Calculated properties

We ran HSE06 on tetragonal Ir5 Rh3 in P4/mmm and found that its volume of the unit cell is 110.3 Å³ and its number of atoms in the cell is 8. We ran PET-OMat-S (machine-learned potential) on monoclinic Fe16 Ga1 In1 in C2/m and found that its unit cell volume (36 atoms) is 436.7 Å³. When trigonal Ga2 Mg1 Te4 in P3̄m1 is calculated with r2SCAN+rVV10, the cell volume V is 214.9 Å³, the number of atoms in the cell is 7 and the volume per atom is 30.70 Å³. We ran WC on tetragonal Ca1 Na2 Se4 Si1 in I4̄2m and found that its cell volume is 417.6 Å³ and its number of formula units Z is 2. When monoclinic Ba1 Pb3 S2 Se4 Sr2 in C2 is calculated with PET-MAD-S 1.6 (machine-learned potential), the volume of the unit cell (24 atoms) is 724.5 Å³. We ran r²SCAN on tetragonal Bi2 F2 O4 Th1 in I4/mmm and found that its cell volume (Z = 2) is 266.2 Å³ and its volume per atom is 14.79 Å³. When Na2UO4 in Pbam is calculated with r2SCAN+D3(BJ)-ATM, the cell volume (14 atoms) is 190.8 Å³. When trigonal Au2 In2 Mg1 Sr1 in P3̄m1 is calculated with PET-MAD-S 1.6 (machine-learned potential), the unit-cell volume (6 atoms) is 142.8 Å³.